Simulation summary

When TaNbN2 in P-6m2 is calculated with PBE+rVV10L, the cell volume V is 42.69 Å³ and the number of formula units Z is 1. We ran r2SCAN+rVV10 on Ga2BeTe2 in R-3m, no. 166 and found that its cell volume V (hexagonal axes) is 772.8 Å³ and its number of atoms in the cell is 30. We ran PET-OMAD-S (machine-learned potential) on Al4GaAs3P2 in R3m, no. 160 and found that its cell volume V (hexagonal axes) is 655.0 Å³, its number of atoms in the cell is 30 and its volume per atom is 21.83 Å³. When Mn2Fe3Ga3 in Pmmm is calculated with r2SCAN meta-GGA, the cell volume V (Z = 1) is 103.6 Å³. We ran r2SCAN meta-GGA on VNd3O4Se3 in Pm, no. 6 and found that its cell volume V (11 atoms) is 212.4 Å³ and its volume per atom is 19.31 Å³. We ran r2SCAN meta-GGA on La2Bi2Ti3O12 in Fmm2 and found that its cell volume V (76 atoms) is 976.6 Å³. When In2AlAs3 in C2 is calculated with r2SCAN meta-GGA, the cell volume V (Z = 4) is 634.3 Å³. When LaOI in P4/nmm, no. 129 is calculated with PBE+D3(BJ), the cell volume V is 153.9 Å³, the number of atoms in the cell is 6 and the volume per atom is 25.65 Å³. We ran r2SCAN+rVV10 on GeS in R3m, no. 160 and found that its cell volume V (hexagonal axes, Z = 3) is 123.2 Å³. When Ni2Sr2GeSi in P4mm, no. 99 is calculated with DFT (PBEsol), the cell volume V is 135.8 Å³ and the number of formula units Z is 1. When triclinic Mo2Ag2O7 is calculated with PBE+U (remark: it relaxed far from the starting structure), the cell volume V is 321.2 Å³ and the number of atoms in the cell is 22. We ran PET-OMat-S (machine-learned potential) on Ga2Co in P4/mmm, no. 123 and found that its cell volume V is 43.94 Å³, its number of formula units Z is 1 and its volume per atom is 14.65 Å³.